First-principles data

Formula & Space group & Theory & Remark & Intrinsic conductivity normalised by the relaxation time τ at 300 K [×10¹⁸ per Ω m s] & Intrinsic conductivity normalised by the relaxation time τ at 600 K [×10¹⁸ per Ω m s] & Intrinsic conductivity normalised by the relaxation time τ at 900 K [×10¹⁸ per Ω m s] \\
\hline
Cd1 Cu2 Ge1 Se2 Te2 & C2 & r2SCAN with spin–orbit coupling & The undoped crystal's own electrons and holes change the coefficient by 10 μV/K or more up to 10¹⁸ per cm³ at 300 K, up to 10¹⁹ at 600 K and up to 10²⁰ at 900 K, and the second set's often at heavier doping and lower temperature too. Those values, of which some even have their sign reversed, hang on the gap, and on giving electrons and holes the same relaxation time. r2SCAN usually makes a gap too narrow. HSE06 gives these bands a gap of 0.69 eV & 0.060 & 0.56 & 1.8 \\